At the r²SCAN level, the 237Np Mössbauer spectrum of Na2NpO4 (Pbam) shows an isomer shift against NpAl2 (Np) of -55 mm/s.